B1 NaCl by PBEsol => unit cell volume 176.0 Å³, number of atoms in the cell 8
trigonal CdZnO2 (P3m1) by SCAN => volume of the unit cell 55.75 Å³, number of formula units Z 1
tetragonal Ho2Ni2Sn (P4/mbm) by r2SCAN => cell volume V 192.0 Å³, number of atoms in the cell 10
rhombohedral W4C3 (R3m) by PBEsol => unit-cell volume (hexagonal axes) 232.7 Å³, number of formula units Z 3, volume per atom 11.08 Å³
TiRhAgAl (I-4m2) by PBEsol => unit cell volume 119.8 Å³, number of atoms in the cell 8, volume per atom 14.97 Å³
tetragonal Rb4HfS4 (I-42m) by PET-OMat-S (machine-learned potential) => unit cell volume 841.3 Å³, number of formula units Z 2
KCoF4 (C2/m) by r2SCAN+U => unit-cell volume 368.9 Å³, number of formula units Z 4
monoclinic Ag2NiCu2Al5 (Cm) by PBEsol => volume of the unit cell (Z = 2) 295.6 Å³
orthorhombic V5Au (Cmmm) by HSE06 => conventional cell volume (12 atoms) 164.0 Å³
Co4Ni4N (I4/mmm) by PBEsol => volume of the unit cell (Z = 2) 179.0 Å³
tetragonal Ba3PtO4 (I4/mmm) by r2SCAN+SOC => unit cell volume (16 atoms) 291.6 Å³
orthorhombic SrScF5 (Immm) by r2SCAN => cell volume V 244.3 Å³, number of formula units Z 2